Crystal	Symmetry	Theory	Result
stannite SnCdCu$_2$Se$_4$	I$\bar{4}$2m, No. 121	r²SCAN+rVV10	volume of the unit cell (16 atoms) 386.9 Å³
Fe$_2$Co	Cmmm, No. 65	MEAM (force field)	unit cell volume (Z = 4) 139.9 Å³; volume per atom 11.66 Å³
Ca$_3$Tl$_2$O$_6$	C2/m, No. 12	r2SCAN	unit-cell volume 328.9 Å³; number of atoms in the cell 22
InSb2	P6/mmm	r2SCAN	unit cell volume 83.94 Å³; number of formula units Z 1; volume per atom 27.98 Å³
NiMn$_3$As$_2$	Pmc2$_1$, No. 26	r2SCAN	cell volume V (12 atoms) 178.8 Å³
Ga$_2$Ta$_4$CN	P$\bar{3}$m1, No. 164	r2SCAN	unit cell volume 111.0 Å³; number of atoms in the cell 8
PtSrN	I4/mmm, No. 139	r2SCAN	unit-cell volume (Z = 8) 460.6 Å³
Al$_5$ScN$_6$	P31m, No. 157	PBEsol	unit cell volume (Z = 1) 131.9 Å³; volume per atom 10.99 Å³